Calculated properties

## tetragonal Al2Mg (#139)
r²SCAN results
conventional cell volume: 107.2 Å³
number of atoms in the cell: 6

## YGaSc3InN6 (Cm)
AM05 results
volume of the unit cell: 283.8 Å³
number of formula units Z: 2

## trigonal Ag2Cu3Ni (#164)
OFR2 results
volume of the conventional unit cell (Z = 1): 78.71 Å³
volume per atom: 13.12 Å³

## Sr2ScAgTe4 (P2/m)
GGA-PBEsol results
unit cell volume: 243.2 Å³
number of atoms in the cell: 8
volume per atom: 30.40 Å³

## CsAsO2 (Ama2)
r²SCAN results
volume of the conventional unit cell (Z = 4): 423.2 Å³

## NbSi7C3Ge5 (R3m)
GGA-PBEsol results
unit cell volume (hexagonal axes): 818.0 Å³
number of atoms in the cell: 48

## tetragonal Ru4ScV3 (#123)
r²SCAN results
unit cell volume (8 atoms): 111.6 Å³

## Ni6U2O11 (I4/mmm)
r2SCAN+U results
cell volume V: 467.0 Å³
number of atoms in the cell: 38
volume per atom: 12.29 Å³

## orthorhombic AgCsI4Mg (#23)
r²SCAN results
cell volume V (14 atoms): 639.7 Å³
volume per atom: 45.69 Å³

## rhombohedral MgTe4Y2 (#166)
rVV10 results
unit cell volume (hexagonal axes): 689.6 Å³
number of formula units Z: 3

## rhombohedral Al4As4InSb (#160)
HSE results
unit-cell volume (hexagonal axes, 30 atoms): 755.1 Å³

## Y5Ag (P4/mmm)
r2SCAN+SOC results
cell volume: 181.9 Å³
number of formula units Z: 1

## monoclinic Al3As2Ga2N3 (#5)
HSE results
cell volume V: 294.2 Å³
number of formula units Z: 2

## La2PAs (P4/mmm)
r²SCAN results
conventional cell volume: 115.3 Å³
number of formula units Z: 1

## monoclinic LaO6Sr2Ta (#7)
r²SCAN results
volume of the conventional unit cell: 299.4 Å³
number of formula units Z: 2

## GaIn2P2As (P3m1)
GGA-PBE results
cell volume: 154.5 Å³
number of formula units Z: 1

## orthorhombic FeGaSc (#74)
r²SCAN results
unit cell volume: 189.4 Å³
number of formula units Z: 4

## triclinic Hf4Mg3Zr2 (#2)
r²SCAN results
conventional cell volume (Z = 1): 205.8 Å³

## rhombohedral Br3PdTl (#167)
r2SCAN+rVV10 results
conventional cell volume (hexagonal axes, 30 atoms): 813.6 Å³

## monoclinic Mo2O7Si2 (#14)
r2SCAN+U results
volume of the unit cell (22 atoms): 256.7 Å³

## rhombohedral Cl2Zn (#166)
MACE-MPA-0+D3(BJ) (machine-learned potential) results
cell volume (hexagonal axes, Z = 3): 191.5 Å³

## orthorhombic AgAl3 (#63)
PET-OMAD-S (machine-learned potential) results
unit cell volume (Z = 4): 260.0 Å³
volume per atom: 16.25 Å³

## hexagonal SiTaZr (#189)
r²SCAN results
unit-cell volume (9 atoms): 161.2 Å³

## TiZrS3Se (P3m1)
PBE+D3(BJ) results
volume of the unit cell: 126.1 Å³
number of atoms in the cell: 6
volume per atom: 21.01 Å³

## orthorhombic Fe2MoO6 (#60)
r2SCAN+U results
volume of the unit cell (Z = 4): 453.6 Å³
volume per atom: 12.60 Å³

## rhombohedral Al2AsGa2Sb3 (#160)
GGA-PBEsol results
unit cell volume (hexagonal axes, 24 atoms): 657.6 Å³
volume per atom: 27.40 Å³

## orthorhombic CdCoO8Pu2 (#65)
r2SCAN+U results
conventional cell volume: 312.5 Å³
number of formula units Z: 2

## Mg3Rh4As (I4/mmm)
r²SCAN results
unit cell volume: 228.3 Å³
number of atoms in the cell: 16

## monoclinic BeHO5PSr (#14)
HSE results
unit cell volume (36 atoms): 412.6 Å³

## tetragonal PtTaZn2 (#99)
vdW-DF2 results
unit cell volume (4 atoms): 67.88 Å³
volume per atom: 16.97 Å³

## trigonal F6Mn2Ni (#162)
GGA-PBE results
unit cell volume (9 atoms): 111.8 Å³
volume per atom: 12.42 Å³

## rhombohedral SSb4Sc5 (#166)
r2SCAN+rVV10 results
volume of the conventional unit cell (hexagonal axes, 30 atoms): 705.9 Å³